Within r2SCAN+U, Na$_2$V$_6$O$_{15}$ (P2$_1$/m, monoclinic) is found to have a volume of the unit cell of 539.1 Å³ and a number of atoms in the cell of 46.

BaRhBiAs (P4/nmm, tetragonal) was studied in r2SCAN+rVV10, where its volume of the unit cell (8 atoms) equals 219.4 Å³ and its volume per atom equals 27.42 Å³.

CaBi$_3$ (Cmcm, orthorhombic) was studied in DFT-r2SCAN, where its volume of the unit cell (16 atoms) equals 512.6 Å³.

ordered RuGe$_{0.25}$Sn$_{0.75}$ (R3, rhombohedral) was studied in SevenNet-l3i5 (machine-learned potential), where its volume of the unit cell (hexagonal axes, 24 atoms) equals 411.6 Å³.